Computed values

We ran r²SCAN on Zr36Cd15In3N19 (P3m1) and found that its volume is 17.4 Å^3/atom.
When ordered CaHf0.5Zr0.5Sb2 (P2/m) is calculated with MS-PBEl, the volume is 28.3 Å^3/atom.
When Sr3Fe2O4F2 (I4/mmm) is calculated with HSEsol, the volume is 13.6 Å^3/atom.
We ran optB88-vdW on InGa2Al3As6 (P3m1) and found that its volume is 24.8 Å^3/atom.